Crystal & Symmetry & Theory & Spin polarization of the current [%] \\
\hline
CuNa$_{2}$Rb$_{3}$F$_{9}$ & No. 164 & r2SCAN & -77 \\
CeAsSe & Pnma & r2SCAN & -48 \\